Calculated properties

W$_2$Se (space group P4/nmm) by PBE+D3(BJ) => cell volume 103.3 Å³, number of atoms in the cell 6
NaHgBi (space group P6$_3$/mmc) by r²SCAN => cell volume 190.1 Å³, number of atoms in the cell 6
Mg$_3$MnO$_4$ (space group Cmmm) by r2SCAN+U => cell volume 156.0 Å³, number of atoms in the cell 16, volume per atom 9.750 Å³
MgCdS$_2$ (space group I$\bar{4}$2d) by PBEsol => cell volume 377.6 Å³, number of formula units Z 4, volume per atom 23.60 Å³
Pr2TeSe2 (space group Pnma) by r²SCAN => cell volume 588.0 Å³, number of formula units Z 4
Pb$_4$Zn$_2$SnTe$_7$ (space group R3m) by PBEsol => cell volume (hexagonal axes) 1250 Å³, number of formula units Z 3, volume per atom 29.76 Å³
La3Ir2Ga3 (space group Cmcm) by r²SCAN => cell volume 737.0 Å³, number of formula units Z 4
HfTi2Ga (space group Pmmm) by rev-vdW-DF2 => cell volume 69.91 Å³, number of atoms in the cell 4, volume per atom 17.48 Å³
Sc$_2$Ti$_3$CN$_4$ (space group R$\bar{3}$m) by r²SCAN => cell volume (hexagonal axes) 308.1 Å³, number of formula units Z 3
TaAl (space group P4/mmm) by PBEsol => cell volume (Z = 1) 32.83 Å³
IrCu (space group P6$_3$/mmc) by PBEsol => cell volume 51.93 Å³, number of formula units Z 2
Tl$_3$CoF$_6$ (space group C2/m) by r2SCAN+U => cell volume (20 atoms) 359.6 Å³
rutile HfO$_2$ by PBEsol => cell volume 75.32 Å³, number of formula units Z 2
Ti2GeN (space group R-3m) by PET-MAD-S 1.6 (machine-learned potential) => cell volume (hexagonal axes) 154.3 Å³, number of atoms in the cell 12
wurtzite InSb by MACE-MPA-0+D3(BJ) (machine-learned potential) => cell volume 138.8 Å³, number of formula units Z 2
TiNiSi$_2$ (space group P4/mmm) by PBE => cell volume 51.45 Å³, number of atoms in the cell 4, volume per atom 12.86 Å³